DFT results

| formula | space group | theory | absolute c-axis piezoelectric strain coefficient d_33 [pC/N] |
|---|---|---|---|
| Ti6O9(BO3)N | P-6 | r2SCAN, for one domain at 0 K | 0.0 |